Computed values

With rev-vdW-DF2, we obtain for GaBNAs in Amm2, No. 38 a hole mass (harmonic mean over directions) of 0.289 m_e, a shear modulus (Hill average) of 31.51 GPa, a Young's modulus (Hill average) of 84.19 GPa, a Poisson's ratio (Hill average) of 0.336 and a longitudinal speed of sound in a polycrystal of 5.504 km/s.
Calculations on ordered Ta1.5Nb0.5O3 in P-1, No. 2 (under uniaxial strain of -2.4% in the [100] direction) with GGA-PBEsol yield a hole mass (harmonic mean over directions) of 2.741 m_e, an energy relative to the unstrained cell of 6.501 meV/atom and a uniaxial stress, positive in tension of -6.254 GPa.
Calculations on α-BeI2 with r2SCAN meta-GGA yield a hole mass (harmonic mean over directions) of 2.080 m_e.
Calculations on zinc-blende GeC in F-43m with HSE06 hybrid DFT yield a hole mass (harmonic mean over directions) of 0.330 m_e.
Calculations on Ba3Bi2 in R-3c, No. 167 with r2SCAN meta-GGA yield a hole mass (harmonic mean over directions) of 1.007 m_e.
Calculations on InAsO4 in I41/a with SCAN+rVV10 (remark: doubtful) yield a hole mass (harmonic mean over directions) of 2.812 m_e.
With TASK, we obtain for KPbIrH6 in F-43m, No. 216 (remark: doubtful) a hole mass (harmonic mean over directions) of 2.657 m_e.
With r2SCAN meta-GGA, we obtain for Pb4Se2TeS in Cm (remark: doubtful) a hole mass (harmonic mean over directions) of 0.152 m_e.
With r2SCAN meta-GGA, we obtain for CaMgS2O8 in R-3, No. 148 (remark: doubtful) a hole mass (harmonic mean over directions) of 3.483 m_e.